First-principles data

At the r2SCAN meta-GGA level, Pd12PtIn3 (space group P4/mmm) shows a mean Bader charge (Pd) of -0.19 e, a mean Bader charge (Pt) of -0.24 e and a mean Bader charge (In) of 0.86 e.

At the r2SCAN meta-GGA level, CrRh2Pt (space group P4/mmm) shows a sizes of spin moments (with spin-orbit coupling, Cr) of 2.96 μB.

According to r2SCAN meta-GGA, Ca2Rh4GaAs3 (space group P-4m2) has a plasma frequency of 3.56 eV, a rms Fermi velocity of 4.29 ×10⁵ m/s, a resistivity times mean free path of 18.4 ×10⁻¹⁶ Ω m², a lowest plasma frequency of 2.73 eV, a highest plasma frequency of 3.90 eV and a resistivity times mean free path along best axis of 15.1 ×10⁻¹⁶ Ω m².

According to r2SCAN+U, MgMnO2 (space group P2_1/m) has an energy above hull of 19 meV/atom and a density of 4.55 g/cm³.

At the r2SCAN+U level, Cs2Cu3MnF12 (space group R-3m) shows a field gradient Vzz (Cs) of -0.28 ×10²¹ V/m², a field gradient's asymmetry (Cs) of 0.06, a quadrupole coupling size (Cs) of 0.024 MHz, a highest NQR line (Cs) of 0.005 MHz, a field gradient Vzz (Cu) of -21.9 ×10²¹ V/m² and a field gradient's asymmetry (Cu) of 0.05.

According to SevenNet-0 (machine-learned potential), TaTi3CN3 (space group P-6m2) has a lowest optical phonon at the zone centre (negative if imaginary) of 109.0 cm⁻¹.

According to DFT (PBEsol), SrWS4 (space group I4_1/a) has a lowest optical phonon at the zone centre (negative if imaginary) of 20.57 cm⁻¹.

According to r2SCAN+rVV10 with HSE06 band edges, the Fm-3m HfO2(111)/P4_2/mnm MgF2(100) heterojunction has a valence offset (film less substrate) of 3.06 eV and a conduction offset (film less substrate) of -1.14 eV.

According to r2SCAN+rVV10, SrGeAs2 (space group I-42d) has a hole mass (in the ab plane) of 0.49 m_e and a hole mass (along c) of 0.13 m_e.

According to r2SCAN meta-GGA, BaZnSi (space group P-6m2) has a sunlight absorbed by an opaque piece of 56 %, a daylight through a 10 nm film of 45 %, a width of hyperbolic range of 0.00 eV and a mean interband ε2 from 800 to 2500 nm of 14.

According to PBE0, the (V_Ca–Na_Ca) defect complex in fluorite calcium difluoride has a binding energy (positive if they attract) (Na_Ca(-1) + v_Ca(-1) → Na_Ca–v_Ca(-2)) of -0.12 eV.

At the r2SCAN+rVV10 level, C6H8N2O2 (space group P2_1/c) shows a shear modulus of 7.4 GPa, a Young's modulus of 19.3 GPa, a Poisson ratio of 0.31, a density of 1.56 g/cm³, a hydrostatic bulk modulus of 15.6 GPa and a universal anisotropy index of 13.

At the r2SCAN meta-GGA level, PtN2 (platinum dinitride) (space group Pa-3) shows an electron Frohlich coupling of 0.057, an electron polaron binding of 3.3 meV, a hole Frohlich coupling of 0.039, a hole polaron binding of 2.3 meV and a hole polaron mass of 0.36 m_e.

According to r2SCAN meta-GGA, MgZnGeS4 (space group I-4) (uniaxial strain ∥ [110]: +2.4%, transverse dimensions constant) has a calculated band gap of 2.75 eV.

According to r2SCAN meta-GGA, ordered ZrAsTe0.5S0.5 (space group Imm2) has a formation energy of -1.13 eV per atom.

At the r2SCAN meta-GGA level, ScZr3 (space group Pmm2) shows a mean Bader basin volume (Sc) of 14.2 Å³ and a mean Bader basin volume (Zr) of 26.8 Å³.